Within r²SCAN+U, orthorhombic RbFeCr2O8 [No. 62] is found to have an energy offset ΔE to the next same-spin valence band of 0.00 eV.

Within r²SCAN, monoclinic Mg5MnSe6 [No. 12] (T/K = 300) is found to have an intragrain lattice thermal conductivity along a for a grain size of 100 nm of 2.8 W/m-K, an intragrain lattice thermal conductivity along b for a grain size of 100 nm of 2.6 W/m-K and a lattice thermal conductivity along the c axis within a single 100 nm grain of 2.8 W/m-K.

tetragonal Sr2Ag4InGa3 [No. 115] was studied in r²SCAN, where its DOS at EF equals 0.44 per eV per atom.

P-type transport in triclinic K2H7P3O9 [No. 2] was studied in HSE06 with spin–orbit coupling (remark: The holes are so heavy that they may hop rather than move in bands, which the calculation assumes), where its Seebeck coefficient α for a doping density of 1e+18/cm³ at 900 K equals 815 μV K⁻¹, its Seebeck coefficient α for a doping density of 1e+19/cm³ at 900 K equals 616 μV K⁻¹, its Seebeck coefficient α for a doping density of 1e+20/cm³ at 900 K equals 418 μV K⁻¹ and its Seebeck coefficient α for a doping density of 1e+21/cm³ at 900 K equals 218 μV K⁻¹.

Within r²SCAN shifted to the HSE06 gap, trigonal CaPtIrO6 [No. 163] is found to have a calculated energy difference ΔE (absorption onset minus band gap) of 0.27 eV, an energy at which direct absorption first reaches 10 per micrometre of 1.80 eV, an absorption coefficient at 589 nm from direct transitions of 65 per μm and an ideal solar cell efficiency for a 0.5 μm thick absorber with direct absorption only of 23.6 %.

The neutral vanadium self-interstitial in rhombohedral V2Te3 [No. 167] (simulation box of 30 atoms) was studied in PBEsol, where its density of states within about 0.4 eV of the Fermi energy equals 0.760 states/eV per atom, its near-EF spin polarization equals 8.33 %, its cell spin magnetic moment equals 2.094 μ_B and its largest local magnetic moment (spin contribution) equals 1.917 μ_B.

Within r²SCAN, tetragonal Ni9Ga2As [No. 123] is found to have a net magnetization of 0.00 μB per atom.

hexagonal MoCo5 [No. 189] was studied in r²SCAN with spin–orbit coupling, where its magnetocrystalline anisotropy coefficient equals 1.73 MJ/m³, its MCA energy equals 0.15 meV per magnetic atom, its magnetocrystalline anisotropy field μ₀H_A equals 3.8 T, its magnetic hardness parameter κ equals 1.30, its theoretical maximum energy product equals 256 kJ/m³ and its net spin magnetization equals 1.14 T.

Within r²SCAN, trigonal LaInTeO6 [No. 163] is found to have a position of the strongest Raman peak of 700 1/cm, a percentage of the total Raman spectral area in the strongest line of 44, a scattering efficiency per unit path length and solid angle of the strongest Raman peak of 220 ×10⁻⁹ per cm per sr, a Raman scattering efficiency dS/dΩ summed over all modes of 490 ×10⁻⁹ per cm per sr and an average electronic permittivity εel of 3.68.

Within r²SCAN+rVV10, monoclinic Tl2HgAuCl6 [No. 12] is found to have a density-of-states mass of conduction electrons of 9.2 m_0, an effective density of states for electrons at T = 300 K of 7e+20 per cm³, an energy separation to the next conduction band of the same spin of 1.24 eV, an effective mass of a hole (m*h) of 7.2 m_0, an effective hole mass for density of states calculations of 7.0 m_0 and a valence band effective density of states Nv at 300 K of 4.7e+20 per cm³.

Within r²SCAN, cubic CsXeF7 [No. 198] is found to have a largest squared electromechanical coupling factor for thickness-shear vibration of 1.2 %, a highest e31,f under substrate clamping of 0.08 C/m2 and a maximum harvesting FOM (e31,f)²/(ε_0ε_r) of 0.11 GPa.

BaW2O6 [C2/m] was studied in r²SCAN+U, where its 44 component of the elastic stiffness tensor in Voigt notation equals 32.1 GPa, its 55 component of the elastic stiffness tensor in Voigt notation equals 30.8 GPa, its 66 component of the elastic stiffness tensor in Voigt notation equals 44.7 GPa, its 15 component of the elastic stiffness tensor in Voigt notation equals -15.9 GPa, its 25 component of the elastic stiffness tensor in Voigt notation equals 10.7 GPa and its 35 component of the elastic stiffness tensor in Voigt notation equals 1.4 GPa.